Formula, Symmetry, System, Theory, Remark, Result, experiment
Al(111)/AlF₃(11−20) (rhombohedral trifluoride structure), -, -, r²SCAN+rVV10, this method failed a lab check: a work of adhesion's change between two substrates, reversible work per unit area to separate the interface into two free surfaces 0.20 J/m2; adhesion work (no more than twice the surface energy of the metal) 0.20 J/m2; angle of contact 144 degrees, -
Cu₂AsO₄, I4₁/amd, -, r2SCAN, the magnetic order is undecided, largest local moment 0.39 Bohr magnetons; saturation magnetic polarisation Js 0.15 T; Fermi-level spin polarization magnitude 100 %; ferromagnetic stabilization energy relative to the lowest competing magnetic order 1 meV per magnetic atom, -
TaMnCu₆S₈, F-43m, -, Boltzmann equation in r²SCAN, -, "off-diagonal fraction κOD/κL at 300 K (BTE, r2SCAN) 2.82 %; mean relative phonon linewidth at 300 K (r2SCAN) 2.7 %", -
Rh₃MgY₂, P-3m1, -, r2SCAN, -, calculated bandgap energy 0.00 eV, -
"melt-quenched amorphous SiMgON (30.7 at.% Si, 5.4 at.% Mg, 58.2 at.% O and 5.8 at.% N)", -, -, r²SCAN+rVV10, a learned potential made the glass, mass per unit volume 2.471 g/cm^3; Young's modulus 85.346 GPa; average cation coordination number 4.059; mean bond distance 1.698 Å; per-atom formation energy -2.753 eV/atom, -
AgBa2ReO6, Fm-3m, -, PBEsol, -, K0 107 GPa, -
AlGaCu₂Se₂S₂, C2, -, r2SCAN, -, V/N 20.0 Å^3/atom, -
Si₃C₄, C2/m, +1.5% shear deformation between [100] and [010], PET-OMat-S (machine-learned potential), -, total energy per atom referenced to zero strain 1.235 meV per atom; σ_shear 2.660 GPa, -
Pd₄Ba₃P₄, C2/m, -, r2SCAN, -, V/N 21.8 Å^3/atom, -
TiCr₄Te₈, P-3m1, -, r²SCAN+rVV10, -, mean net atomic charge of Cr from Bader analysis 0.97 e; mean net atomic charge of Ti from Bader analysis 1.43 e; mean net atomic charge of Te from Bader analysis -0.66 e, -
Na2Mg2FeH8, Pbam, -, r2SCAN, -, shear modulus 34.4 GPa; Young's modulus 82.3 GPa; Poisson ratio 0.20; crystal density 2.08 g/cm^3; K 43.8 GPa; AU 0.41, -
VSrTl₂Cl₆, R-3, -, r²SCAN+U+rVV10, -, principal component of the electric field gradient at the vanadium site 0.103 ×10²¹ V/m²; EFG asymmetry (V) 0.01; magnitude of e²qQ/h at the V site 0.129 MHz; highest NQR transition frequency for V 0.028 MHz; principal component of the electric field gradient at the chlorine site 5.17 ×10²¹ V/m²; EFG asymmetry (Cl) 0.10, -
Fe₇Ta₆ mu phase, -, "(01-12) surface, top layer Fe, then Ta, Fe and Ta₂Fe₂", r2SCAN, -, work function φ 4.16 eV, -
Ce3Sn, Pm-3m, -, r2SCAN, "metallic, and in good metals electrons carry most of the heat", Pugh ratio (K/G) 1.26; longitudinal wave speed cL 3.20 km s⁻¹; shear sound velocity 1.99 km s⁻¹; average speed of sound 2.19 km s⁻¹; θD 213 K; minimum phonon thermal conductivity 0.42 W/m·K, -
X2-Sc₂SiO₅, -, -, r2SCAN, -, crystal density 3.51 g/cm^3; decomposition energy ΔEd (compound minus competing phases) 15 meV per atom; cohesive energy 6.92 eV/atom, density 3.49 g/cm³
LuAgMgTe3, R3m, -, r2SCAN, -, enthalpy of formation -1.00 eV/atom, -
FeAsS, P21/c, -, PET-OMAD-S (machine-learned potential), -, Hill shear modulus 111.2 GPa; E_VRH 267.3 GPa; ν (Hill average) 0.201; longitudinal acoustic velocity (polycrystalline average) 6.775 km s⁻¹; transverse acoustic velocity vT in polycrystalline form 4.143 km s⁻¹; Debye temperature from elastic constants 566.4 K, -
ScU₃Sb₅, P6₃/mcm, -, r²SCAN+rVV10, -, ρ × λ (worst axis) 65.9 ×10⁻¹⁶ Ω m²; current spin polarisation P -54 %, -
Pnma GeSe(001) on Cmc21 HfGeTe4(010), -, -, r²SCAN+rVV10 with HSE06 band edges, -, VBO (GeSe − HfGeTe₄) -0.120 eV; CBO (GeSe − HfGeTe₄) 0.560 eV, -
SnIn₂Sc, P4/mmm, -, r2SCAN, -, enthalpy of formation -0.34 eV/atom, -
NiScO₃, R3c, -, HSE06, -, calculated bandgap energy 0.00 eV, -
Pt2IrTe6, P-31m, -, r²SCAN+rVV10, -, occupation n_5d per Pt atom 8.8; Pt 5d-band center vs. EF (occupied states) -4.09 eV; occupation n_5d per Ir atom 8.1; Ir 5d-band center vs. EF (occupied states) -2.99 eV; occupation n_5s per Te atom 1.9; Te 5s-band center vs. EF (occupied states) -11.82 eV, -
AlMg₆Y, Amm2, -, r2SCAN, -, orbital-resolved DOS at EF for Y 4d (eV⁻¹ per Y atom) 1.39; orbital-resolved DOS at EF for Al 3p (eV⁻¹ per Al atom) 0.55, -
U₃BiRb₃Se₈, R-3m, -, r²SCAN+rVV10, -, net spin moment 0.53 μ_B/atom, -
Ir₁₋ₓPdₓ (x = 0.254), Fm-3m, disordered solid solution, r2SCAN, -, mean nearest-neighbour Ir–Ir distance 2.71 Å; average iridium–palladium nearest-neighbour (NN) separation 2.74 Å; mean nearest-neighbour Pd–Pd distance 2.74 Å, -
InGa2As3, Cc, -, r²SCAN and r²SCAN+rVV10, -, εs 14.3, -
ZnCuMg, Imma, -, r2SCAN, -, shear modulus 60.1 GPa; Young's modulus 148 GPa; Poisson ratio 0.23; crystal density 5.71 g/cm^3; K 92.3 GPa; AU 0.10, ZnCuMg (phase not stated): bulk modulus 58 GPa
Cu₃N, Pm-3m, -, HSE06, -, calculated bandgap energy 0.87 eV, band gap 1.75 eV
GaMgAgSe₃, Cm, -, r²SCAN with spin–orbit coupling, "The undoped crystal's own electrons and holes change the coefficient by 10 μV/K or more up to 10¹⁹ per cm³ at 900 K, and the second set's often at heavier doping and lower temperature too. Those values hang on the gap, and on giving electrons and holes the same relaxation time. r2SCAN usually makes a gap too narrow. HSE06 gives these bands a gap of 1.30 eV", "conductivity-to-relaxation-time ratio (undoped, most conductive direction, 600 K) 0.0053 ×10¹⁸ per Ω m s; conductivity-to-relaxation-time ratio (undoped, most conductive direction, 900 K) 0.11 ×10¹⁸ per Ω m s; electrical conductivity divided by relaxation time (undoped, second-best conducting axis, 600 K) 0.0026 ×10¹⁸ per Ω m s; electrical conductivity divided by relaxation time (undoped, second-best conducting axis, 900 K) 0.053 ×10¹⁸ per Ω m s; undoped electrical conductivity normalised by relaxation time τ (third principal axis, 600 K) 0.0021 ×10¹⁸ per Ω m s; undoped electrical conductivity normalised by relaxation time τ (third principal axis, 900 K) 0.041 ×10¹⁸ per Ω m s", -
NbCuO₃F, P-1, element: Cu, r²SCAN+U+V (U and V by linear response), -, largest magnetic moment on any atom calculated with r2SCAN+U+V 0.79 Bohr magnetons, -
VTa₂, P4/mmm, -, r²SCAN+D3(BJ)-ATM, -, enthalpy of formation 0.03 eV/atom, -
YRh2GeSi, I4mm, -, r2SCAN, -, superconducting energy gap 0.034 meV; London penetration depth λL 55 nm; SC coherence length (ξ) 2100 nm; Sommerfeld constant γ including the electron-phonon factor (1 + λ) 8.3 mJ/(K² mol of formula units); DOS at EF summed over both spin channels 0.51 per eV per atom; plasma energy ħω_p 4.2 eV, -